Zr76Cu24 glass / DFT (r2SCAN) (remark: a learned potential made the glass) / density 6.866 g/cm³ / mean coordination 12.227 / mean bond length 3.071 Å / formation energy 0.030 eV/atom
trigonal ordered CdTe0.8Se0.2 [No. 156] / r²SCAN+rVV10 / density 5.74 g/cm³ / energy above competing phases 14 meV/atom / cohesive energy 2.48 eV/atom
trigonal CeGa2H2 [No. 164] / DFT (r2SCAN) / density 6.64 g/cm³ / energy above competing phases -17 meV/atom / cohesive energy 3.40 eV/atom / states at Fermi level 0.21 per eV per atom
ZrWO4 [P21/c] / SCAN / density 8.05 g/cm³ / states at Fermi level 0.10 per eV per atom
ZrGe7 [Pmma] / DFT (r2SCAN) / density 5.88 g/cm³ / energy above competing phases 45 meV/atom / cohesive energy 4.29 eV/atom / states at Fermi level 0.17 per eV per atom
Co66B18Hf16 glass / DFT (r2SCAN) (remark: a learned potential made the glass) / density 10.1 g/cm³
Ni59Zr34Cu7 glass / DFT (r2SCAN) (remark: a learned potential made the glass) / density 8.03 g/cm³
tetragonal Zn3Fe2Ga4Te12 [No. 121] / r²SCAN+rVV10 / density 5.67 g/cm³ / energy above competing phases 42 meV/atom / cohesive energy 3.05 eV/atom
monoclinic LiHg2AlO4 [No. 13] / DFT (r2SCAN) / density 7.32 g/cm³ / energy above competing phases 100 meV/atom / cohesive energy 3.76 eV/atom
triclinic NbGe5 [No. 1] / DFT (r2SCAN) / density 6.41 g/cm³ / energy above competing phases 324 meV/atom / cohesive energy 4.15 eV/atom / states at Fermi level 0.40 per eV per atom
tetragonal Ag2PdF6 [No. 136] / DFT (r2SCAN) / density 5.37 g/cm³
triclinic AsTeS5 [No. 1] / r²SCAN+rVV10 / density 2.95 g/cm³ / energy above competing phases 82 meV/atom / cohesive energy 2.97 eV/atom